First-principles data

1. In3AlP4 (P-43m, no. 215), temperature: 900, bands: hse06, doping: 19: r²SCAN's bands fitted to HSE06's (with spin-orbit coupling) band gap of the bands used, in HSE06 with spin-orbit coupling, negative for an overlap 2.04 eV
2. Cu2InGaSeS3 (P1, no. 1), temperature: 600, bands: hse06, doping: 19: r²SCAN's bands fitted to HSE06's (with spin-orbit coupling) band gap of the bands used, in HSE06 with spin-orbit coupling, negative for an overlap 1.50 eV